First-principles data

We ran r²SCAN+rVV10 on La2MgPtSe5 (P21/c, no. 14) and found that its total magnetic moment is 0.00 μB per formula unit.

We ran r²SCAN on Mo12NiSi3 (Fm-3, no. 202) and found that its magnetic moment is 0.00 μB/formula unit.

When CsFeSeS (C2/m, no. 12) is calculated with r²SCAN+rVV10, the magnetic moment is 0.00 μB per formula unit.

We ran r²SCAN+rVV10 on Cs2LiPa2Se6 (C2/m, no. 12) and found that its total magnetic moment per formula unit is 1.00 μB.

We ran GGA-PBEsol on HfFeIr2 (P4/mmm, no. 123) (remark: another spin order may be lower) and found that its magnetic moment per formula unit is 1.85 μB.

We ran r²SCAN on AgPb2HgO6 (Cmmm, no. 65) and found that its magnetic moment per formula unit is 0.00 μB.

When SrCdF4 (P4/mmm) is calculated with r²SCAN, the magnetic moment per formula unit is 0.00 μB.

We ran r²SCAN+rVV10 on Ag2PbGeSe4 (I222, no. 23) and found that its total spin moment per formula unit is 0.00 μB.

We ran r²SCAN on La4Se7S (P1, no. 1) and found that its total magnetic moment per formula unit is 0.00 μB.

We ran r²SCAN on Sc8Co2Sn (C2/m, no. 12) and found that its total magnetic moment per formula unit is 0.00 μB.

When Mn3SnGe2 (P6/mmm, no. 191) is calculated with WC (remark: other calculations of this phase find no net moment), the magnetic moment is 5.63 μB/formula unit.

We ran r²SCAN+U on Ba3Ni3O8 (P-3m1) (remark: the magnetic order is undecided) and found that its net moment is 6.00 μB/formula unit.

When ZrAu2 (I4/mmm) is calculated with vdW-DF3-opt2, the net magnetic moment is 0.00 μB per formula unit.

We ran r²SCAN on Eu2YbSbO6 (P21/c, no. 14) and found that its net magnetic moment is 13.0 μB per formula unit.

We ran r²SCAN on MnFe6 (C2/m, no. 12) (remark: not the ground state; doubtful: it relaxed to a cell whose proportions differ from the given one's by over 8%) and found that its total spin moment per formula unit is 20.12 μB.

When Mg2CeLa (Fm-3m, no. 225) is calculated with GGA-PBEsol (remark: another spin order may be lower), the magnetic moment is 0.89 μB/formula unit.

When Sc3Ni8Pt (R3m, no. 160) is calculated with r²SCAN (remark: the magnetic order is undecided), the net moment per formula unit is 1.63 μB.

We ran r²SCAN on Hf5Ir2Cu3AlSn4 (C2, no. 5) and found that its magnetic moment is 0.00 μB/formula unit.

We ran r²SCAN+U on fresnoite-type Ba2VSi2O8 and found that its magnetic moment is 0.00 μB/formula unit.

When V3Ru8Al3Sn2 (Pm-3m, no. 221) is calculated with r²SCAN+rVV10, the total spin moment is 0.00 μB/formula unit.

When Bi2MgTe4 (R-3m, no. 166) is calculated with r²SCAN+rVV10, the total magnetic moment per formula unit is 0.00 μB.

We ran r²SCAN+rVV10 on RbAc2US6 (R3) and found that its total magnetic moment is 1.0 μB per formula unit.

When CsAgF4 (C2/m, no. 12) is calculated with r²SCAN, the total spin moment per formula unit is 0.00 μB.

We ran r²SCAN+U on Ni5Cr2O8 (Immm, no. 71) and found that its magnetic moment per formula unit is 2.00 μB.

When Rh2BeAl (P4/mmm, no. 123) is calculated with r²SCAN, the net magnetic moment is 0.00 μB/formula unit.

We ran r²SCAN on Ti4NbAl (Cmmm) and found that its net magnetic moment is 0.00 μB/formula unit.

We ran r²SCAN on Co3Ru (P-6m2, no. 187) and found that its total magnetic moment is 0.00 μB per formula unit.

When Ba2Ru3O10 (C2/m, no. 12) is calculated with r²SCAN, the total magnetic moment per formula unit is 0.09 μB.

When TbNi2Si2 (P4/nmm, no. 129) is calculated with r²SCAN (remark: 4f moments left out), the magnetic moment is 0.00 μB per formula unit.

When BeSiN2 (Cm) is calculated with r²SCAN, the net moment is 0.00 μB/formula unit.

When NaCaLaWO6 (P21, no. 4) is calculated with r²SCAN, the net magnetic moment is 0.00 μB per formula unit.

We ran r²SCAN+rVV10 on Ba3Bi2TeO9 (P-3c1, no. 165) and found that its net magnetic moment is 0.00 μB per formula unit.